First-principles data

Crystal & Space group & experimental value & Functional & Result \\
\hline
YCo$_{3}$ & R-3m & saturation moment per atom = 0.38 μB (crystalline, average Co moment) & DFT (LDA) & magnetization M 0.81 μ_B/atom \\
Li$_{3}$Mn$_{2}$PuS$_{6}$ & C2/m & - & hybrid DFT (HSE06) & calculated spin-resolved band gap (one channel) 3.40 eV \\
Ga$_{3}$Zr$_{8}$Si$_{5}$Te$_{8}$ & P-4m2 & - & DFT (PBEsol) & heat of formation -0.83 eV atom⁻¹ \\
BaVOF$_{5}$ & Pbcm & - & DFT (r2SCAN) & C44 16.4 GPa; C55 2.7 GPa; C66 4.9 GPa \\